DFT results

Q: What does PBE+D4 give for a (111)-oriented gold surface [Fm3̄m] (4.7 Å film)?
A: The E_vac − EF is 5.37 eV.
When it is measured, the work function is 5.26 eV (fcc, single crystal, (111) face).